When orthorhombic Cr₅O₁₂ [Pbcn] is calculated with r²SCAN+U, the total magnetic moment is 0.00 μB/formula unit.

We ran r²SCAN on triclinic Ag₂CdSiSe₃S [P1] and found that its total magnetic moment is 0.00 μB/formula unit.

We ran PBE+U on Ca2MnNbO6 [P21/c] (remark: other calculations of this phase find no net moment) and found that its total magnetic moment is 4.0 μB/formula unit.

When CsAu2As [P41212] is calculated with r²SCAN, the total magnetic moment is 0.00 μB/formula unit.

When triclinic Cs₃TlTeS [P1̄] is calculated with optB86b-vdW, the total magnetic moment is 0.00 μB/formula unit.

When trigonal Cs₂BaTiS₄ [P3̄m1] is calculated with PBEsol (remark: another spin order may be lower), the total magnetic moment is 0.60 μB/formula unit.

When monoclinic FeSnSe₂ [P2₁/c] is calculated with PBE, the total magnetic moment is 0.00 μB/formula unit.

When cubic FeCoCuPb [F4̄3m] is calculated with WC (remark: another spin order may be lower), the total magnetic moment is 4.03 μB/formula unit.